Simulation summary

formula	symmetry	system	functional	remark	result	measured
FeOCl-type INTi	-	-	r²SCAN+rVV10	-	states at Fermi level with spin-orbit coupling 0.004 per eV per atom	-
CoMg3Sc3	Fd-3m, no. 227	-	DFT (r2SCAN)	-	nearest neighbours (Sc–Co) 2.54 Å; nearest neighbours (Mg–Mg) 2.92 Å	-
P3ScSr3	Pnma, no. 62	temp. 300 K	r²SCAN+rVV10	-	median free path (heat carriers) 23 nm; median speed (heat carriers) 2.3 km/s; median lifetime (heat carriers) 9.6 ps	-
Bi3PSr6	P21/c, no. 14	-	r²SCAN+rVV10	-	elastic constant (C44) 15.4 GPa; elastic constant (C55) 10.2 GPa; elastic constant (C66) 17.1 GPa; elastic constant (C15) -0.7 GPa; elastic constant (C25) -2.7 GPa; elastic constant (C35) 2.6 GPa	-
Zr2TiAgO	P4/mmm	-	DFT (r2SCAN)	-	states at the Fermi level per eV per atom of its element (Zr 4d) 0.89; states at the Fermi level per eV per atom of its element (Ti 3d) 0.77; states at the Fermi level per eV per atom of its element (Ag 4d) 0.13; states at the Fermi level per eV per atom of its element (O 2p) 0.045	-
F3Lu	Pm-3m, no. 221	-	DFT (r2SCAN)	-	energy above hull 79 meV/atom; cohesive energy 6.05 eV/atom; density 4.96 g/cm³	F3Lu (Pnma): density = 8.3 g/cm³
Cs5N6Tc2	C2/c, no. 15	-	hybrid DFT (HSE06)	-	calculated least direct gap 1.46 eV	-
KNaS	Pnma, no. 62	Na-site vacancy	r²SCAN with HSE06 band edges	further charges may be stable	transition level above valence band (0/-1) 1.01 eV; transition level below conduction band (0/-1) 2.61 eV	-
Mo2O3	R-3c	at 300 K	r²SCAN+U	-	lattice thermal conductivity 29 W/(m K); isotopically pure lattice thermal conductivity 30 W/(m K); lattice thermal conductivity in 100 nm grains 14 W/(m K); lattice thermal diffusivity 11 mm²/s; isochoric heat capacity 2.64 MJ/(m³ K); heat capacity weighted anharmonic linewidth percent of frequency 0.82	-
ordered Hf0.5Ti0.5SeTe	P3m1, no. 156	ε_biax = -1% in the (0001) plane	r²SCAN+rVV10	-	lowest optical phonon at the zone centre (negative if imaginary) 22.18 cm⁻¹	-
BaMg3Pt2	C2/m, no. 12	-	DFT (r2SCAN)	-	plasma frequency 2.95 eV; rms Fermi velocity 4.39 ×10⁵ m/s; resistivity times mean free path 26.6 ×10⁻¹⁶ Ω m²; lowest plasma frequency 2.56 eV; highest plasma frequency 3.36 eV; resistivity times mean free path along best axis 21.4 ×10⁻¹⁶ Ω m²	-
CsFe2P5O16	Pc	-	r²SCAN+U	-	field gradient Vzz (Cs) 4.80 ×10²¹ V/m²; field gradient's asymmetry (Cs) 0.52; quadrupole coupling size (Cs) 0.399 MHz; highest NQR line (Cs) 0.083 MHz	-
cubic diamond (C)	-	r2SCAN-optimized structure	G₀W₀@r²SCAN	-	calculated least direct gap 7.65 eV	smallest direct gap = 7.4 eV (diamond, single crystal, 300 K, type IIa, optical)
CdGeK2O4	I-4, no. 82	(100) facet, thickness t = 5.9 Å	HISS	-	surface electron affinity 1.51 eV	-
hexagonal AuSn(10-11)/tetragonal niobium arsenide (001) stack, coincidence cell 3	-	-	r²SCAN+rVV10	-	shortest distance across 2.82 Å	-
F2Na2O8SiU2	I41/amd, no. 141	-	r²SCAN shifted to the HSE06 gap + SOC	-	refractive index at 589 nm (across c) 1.80; refractive index at 589 nm (along c) 1.68	-